{"formula": "Th2SiI2", "sg": "P-3m1", "xc": "rev-vdW-DF2", "cell volume per atom [Å^3/atom]": 34}
{"formula": "chromium antimonate", "sg": "I41md", "xc": "r²SCAN+U", "crystal density [g/cm^3]": 6.08, "energy above the convex hull of competing phases [meV atom⁻¹]": -120}
{"formula": "Co4B6O13", "sg": "I-43m", "xc": "r²SCAN+U", "crystal density [g/cm^3]": 4.02, "energy above the convex hull of competing phases [meV atom⁻¹]": -50}
{"formula": "NaAlSiTe4", "sg": "I-4", "xc": "at 0 K, r²SCAN+rVV10", "max. clamped EO coefficient rij [pm/V]": 3.56, "largest n³r at constant strain [pm/V]": 58.1, "n³r^S/ε in the optimum orientation (ε ∥ applied field) [pm/V]": 6.67}
{"formula": "cobaltic oxide", "sg": "R-3c", "xc": "DFT-r2SCAN", "formation energy from the elements [eV atom⁻¹]": -1.3}
{"formula": "K2BrClF2", "sg": "Cm", "xc": "r²SCAN+rVV10", "crystal density [g/cm^3]": 2.28, "energy above the convex hull of competing phases [meV atom⁻¹]": 69, "E_coh [eV atom⁻¹]": 3.04}
{"formula": "TaW2", "sg": "Fmmm", "xc": "DFT-PBEsol", "mean density of states in a window of roughly ±0.2 eV centred on EF [states/eV per atom]": 0.444, "average vF [10⁵ m/s]": 7.830, "G_VRH [GPa]": 118.5, "Hill-averaged Young's modulus [GPa]": 312.0, "polycrystalline Poisson's ratio ν (Hill average)": 0.317, "aggregate compressional wave velocity VP [km s⁻¹]": 4.863}
{"formula": "FeONBr3", "sg": "Cc", "xc": "DFT-r2SCAN", "crystal density [g/cm^3]": 3.61, "E_coh [eV atom⁻¹]": 3.05}